First-principles data

Within r2SCAN, Au2NiSn (P4/mmm) is found to have an elastic Debye temperature of 163.2 K.
Nb3C4 (Immm) (on the lattice of Nb3B4) was studied in r2SCAN, where its elastic Debye temperature equals 559.0 K.
FrAu3S2 (P-3m1, No. 164) was studied in PBEsol, where its elastic Debye temperature equals 85.48 K.
Hf2Co3NiSi4 (P-4m2, No. 115) was studied in LDA, where its elastic Debye temperature equals 485.7 K.
Within PBEsol, Ag3AuIn4O8 (R-3m, No. 166) is found to have an elastic Debye temperature of 283.0 K.
Within PBEsol, In3AsSb2 (P3m1, No. 156) is found to have an elastic Debye temperature of 204.3 K.
Within PBEsol, TaW5Cr (Fmm2) is found to have an elastic Debye temperature of 367.6 K.
La5YSb6 (C2/m) was studied in PBEsol, where its elastic Debye temperature equals 229.4 K.
Within PBEsol, RuIr2 (P-3m1, No. 164) is found to have an elastic Debye temperature of 486.3 K.